Simulation summary

At the rVV10 level, a nanosheet of rhombohedral CoSe in R-3m (2-layer-thick film) shows a cleavage energy of 0.5 J/m².